DFT results

RbAu (P6_3/mmc, no. 194), (10-10) facet | HSE06, as a correction to r²SCAN | HSE06 E_vac − E_VBM at the most stable surface 5.16 eV | surface HSE06 electron affinity 1.94 eV